{"formula": "MnTiN", "sg": "#129", "case": "double counting: fixed, bands: r2scan, kelvin: 600", "xc": "r2SCAN+DMFT at 600 K with a fixed double counting", "magnetic-ion contribution to the states at the poorer edge of the DMFT gap (0 if there is no gap or a wide band sets it) [%]": 0.00, "electronic heat capacity coefficient by DMFT [mJ/(mol K²)]": 9.9}
{"formula": "Ni3PtSi4", "sg": "P21/m", "xc": "r2SCAN+DMFT at 600 K with a fixed double counting", "magnetic-ion contribution to the states at the poorer edge of the DMFT gap (0 if there is no gap or a wide band sets it) [%]": 0.00, "electronic heat capacity coefficient by DMFT [mJ/(mol K²)]": 4.96}
{"formula": "Ti4GaC2", "sg": "#63", "xc": "r2SCAN+DMFT at 600 K with a fixed double counting", "magnetic-ion contribution to the states at the poorer edge of the DMFT gap (0 if there is no gap or a wide band sets it) [%]": 0.00, "electronic heat capacity coefficient by DMFT [mJ/(mol K²)]": 9.59}
{"formula": "TiNbMn4", "sg": "#186", "case": "double counting: fixed, bands: r2scan, kelvin: 600", "xc": "r2SCAN+DMFT at 600 K with a fixed double counting", "magnetic-ion contribution to the states at the poorer edge of the DMFT gap (0 if there is no gap or a wide band sets it) [%]": 0.00, "electronic heat capacity coefficient by DMFT [mJ/(mol K²)]": 28.8}